crystal & symmetry & functional & result \\
\hline
Sc4RhPd2Ga & #166 & r²SCAN & volume of the unit cell (hexagonal axes, 24 atoms) 429.4 Å³ \\
HfZrTaN3 & #15 & vdW-DF3-opt2 & volume of the unit cell (Z = 4) 272.4 Å³ \\
Na2AuC6 & #164 & GGA-PBE & volume of the unit cell (9 atoms) 139.9 Å³; volume per atom 15.54 Å³ \\
Cu2GaCl6 & #2 & r²SCAN+rVV10 & volume of the unit cell 434.3 Å³; number of atoms in the cell 18 \\
AgAlTeSe & #24 & r²SCAN+rVV10 & volume of the unit cell (Z = 4) 434.6 Å³ \\
Sc2TiSiO7 & #8 & rigid-ion Morse (force field) & volume of the unit cell (Z = 2) 274.6 Å³ \\
Li2SnBr6 & P-31m & rev-vdW-DF2 & volume of the unit cell 243.4 Å³; number of atoms in the cell 9 \\
SiO2 & #20 & BKS (force field) & volume of the unit cell (Z = 8) 355.2 Å³ \\